Simulation summary

Calculations on amorphous (HfO₂)₀.₅₈(SiO₂)₀.₂₉(TiO₂)₀.₁₃ with r2SCAN+rVV10 (remark: a learned potential made the glass) yield a ρ of 6.53 g/cm3. Calculations on BaBiBSe4 [C2/m] with r2SCAN+rVV10 yield a mass density of 5.70 g/cm3. Calculations on HfMn₂Be₃ [P6/mmm] (no spin) with r²SCAN yield a mass density of 7.72 g/cm3, a cohesion energy of 3.92 eV per atom and a density of states at the Fermi level of 1.11 per eV per atom. With r²SCAN, we obtain for cadmium hafnate (CdHfO₃) [R-3] a mass density of 8.57 g/cm3, an energy relative to competing phases of 25 meV per atom and a cohesion energy of 5.95 eV per atom. With r²SCAN, we obtain for HfCu₂P₂ [P-3m1] a mass density of 8.03 g/cm3, an energy relative to competing phases of -64 meV per atom, a cohesion energy of 4.90 eV per atom and a density of states at the Fermi level of 0.10 per eV per atom. With r2SCAN+rVV10, we obtain for LiMgCdAlTe₄ [I-4] a mass density of 4.47 g/cm3 and a cohesion energy of 3.11 eV per atom. Calculations on amorphous Zn77Al16Sn7 oxide with r2SCAN+rVV10 (remark: a learned potential made the glass) yield a ρ of 5.271 g/cm3, a tensile modulus of 105.042 GPa, a mean coordination of the cations of 4.324, an average distance between bonded atoms of 1.960 Å and an energy of formation of -1.888 eV per atom. In experiments on CdIn2S4 (spinel, Fd-3m), the density is 4.93 g/cm³. Calculations on CdIn2S4 [I-4] with r2SCAN+rVV10 yield a mass density of 4.38 g/cm3 and a cohesion energy of 3.46 eV per atom. Calculations on C15 LaRu2 [Fd-3m] with r²SCAN (remark: elastically unstable) yield a mass density of 9.96 g/cm3. With GGA-PBEsol, we obtain for ZrZn₃ [P6₃/mmc] a mass density of 7.61 g/cm3, an energy relative to competing phases of -18 meV per atom and a density of states at the Fermi level of 0.44 per eV per atom. With r²SCAN, we obtain for Ir₇Si₁₇ [Fm-3m] a mass density of 8.17 g/cm3, an energy relative to competing phases of 81 meV per atom, a cohesion energy of 5.82 eV per atom and a density of states at the Fermi level of 0.27 per eV per atom. Calculations on Ba₂Ag₃AuBi₄ [P-4m2] with r2SCAN+rVV10 yield a mass density of 9.43 g/cm3. With HSE06, we obtain for Cs₂MnCdBr₆ [P-3m1] (1 + 1 superlattice) a mass density of 4.264 g/cm3, a mean nearest-neighbor separation of 2.958 Å, a unit-cell parameter a of 7.811 Å, a c of 6.726 Å, an average nearest-neighbor distance around Mn (CN = 6) of 2.712 Å and an average nearest-neighbor distance around Cd (CN = 6) of 2.779 Å. With r2SCAN+rVV10, we obtain for amorphous Sb₁₅S₈₅ a ρ of 2.755 g/cm3, a tensile modulus of 12.063 GPa and an average distance between bonded atoms of 2.247 Å. Calculations on Ga₂IrO₅ [C2/m] with r²SCAN yield a mass density of 8.23 g/cm3, an energy relative to competing phases of 82 meV per atom, a cohesion energy of 4.95 eV per atom and a density of states at the Fermi level of 0.14 per eV per atom. With r²SCAN, we obtain for MgTa₂B₆ [R-3m] a mass density of 9.19 g/cm3, an energy relative to competing phases of -76 meV per atom, a cohesion energy of 6.72 eV per atom and a density of states at the Fermi level of 0.08 per eV per atom. With r2SCAN+rVV10, we obtain for C₉H₁₁NO₃S [P2₁/m] a mass density of 1.45 g/cm3. With r²SCAN, we obtain for CaCu₂GeSi [I4mm] a mass density of 5.352 g/cm3, a mean nearest-neighbor separation of 2.533 Å, a unit-cell parameter a of 4.077 Å, a c of 10.00 Å and a mean Cu-site bond distance (CN = 4) of 2.410 Å. With r²SCAN, we obtain for calcium-ferrite-type CaGa₂O₄ a mass density of 5.61 g/cm3, an energy relative to competing phases of 0 meV per atom and a cohesion energy of 5.16 eV per atom. With r²SCAN, we obtain for Ge3WN4 [C2/c] a mass density of 7.33 g/cm3, an energy relative to competing phases of 20 meV per atom, a cohesion energy of 5.09 eV per atom and a density of states at the Fermi level of 0.05 per eV per atom. With a learned potential, we obtain for amorphous Ge₁₉Sb₂₂Se₅₉ a ρ of 4.739 g/cm3, an atomic density (N) of 32.736 atoms/nm³ and an average CN of 2.707. Calculations on SrP3 [C2/m] with r²SCAN yield a mass density of 3.34 g/cm3, an energy relative to competing phases of -34 meV per atom and a cohesion energy of 3.77 eV per atom. Experimentally, In2Se3 (phase not stated) has a density of 5.7 g/cm³ and a cohesive energy of 3.05 eV per atom (heats of formation). Calculations on beta-In2Se3 [R-3m] with r2SCAN+rVV10 yield a mass density of 6.10 g/cm3 and a cohesion energy of 3.34 eV per atom. With r2SCAN+rVV10, we obtain for amorphous (Al₂O₃)₀.₅₅(B₂O₃)₀.₄₅ (remark: a learned potential made the glass) a ρ of 2.65 g/cm3.